Computed values

MgGeSb$_2$ (Pna2$_1$, #33) by DFT (PBEsol) → unit cell volume 499.7 Å³, number of atoms in the cell 16, volume per atom 31.23 Å³
GaAlTe3 (Cmc21) by HSE06+D3(BJ) → unit cell volume 548.4 Å³, number of formula units Z 4
LaCu3Cr4O12 (Im-3) by r2SCANh → unit cell volume 388.4 Å³, number of formula units Z 2, volume per atom 9.710 Å³
calcium selenate (Cmce, #64) by DFT (r2SCAN) → unit cell volume (Z = 8) 661.9 Å³
InGa$_2$SbAs$_2$ (Imm2, #44) by HSE12 → volume of the unit cell (12 atoms) 317.7 Å³
wurtz-stannite Ag$_2$CdSiS$_4$ by PET-OMAD-S (machine-learned potential) → conventional cell volume 344.2 Å³, number of formula units Z 2
AgBiSb2Te4 (I4/mmm) by HISS → unit cell volume (Z = 2) 480.0 Å³
Au5Cu4 (I4/mmm) by EAM (force field) (remark: doubtful: it relaxed to a cell whose proportions differ from the given one's by over 8%) → unit cell volume (Z = 2) 266.8 Å³
CdZnOS (Pca2$_1$, #29) by DFT (r2SCAN) → volume of the conventional unit cell (16 atoms) 268.2 Å³
C$_7$H$_5$Br$_2$NO$_2$ (P$\bar{1}$, #2) by r2SCAN+rVV10 → volume of the conventional unit cell (Z = 2) 401.8 Å³, volume per atom 11.82 Å³
Y3AuZn2 (P-3m1) by SOGGA → cell volume V (Z = 1) 131.1 Å³, volume per atom 21.84 Å³
YTaN$_2$O (Fmmm, #69) by DFT (PBEsol) → conventional cell volume 484.3 Å³, number of atoms in the cell 40
Ag$_5$Zn (P$\bar{6}$m2, #187) by PET-MAD-S 1.6 (machine-learned potential) → conventional cell volume 101.4 Å³, number of formula units Z 1
K$_2$H$_2$Se (C2/c, #15) by DFT (PBEsol) → conventional cell volume 436.3 Å³, number of atoms in the cell 20
paraelectric lithium niobate by DFT (PBE) → volume of the conventional unit cell (hexagonal axes) 325.5 Å³, number of atoms in the cell 30, volume per atom 10.85 Å³
Nb$_2$CoInS$_2$ (Pm, #6) by DFT (PBE) → volume of the unit cell 99.88 Å³, number of formula units Z 1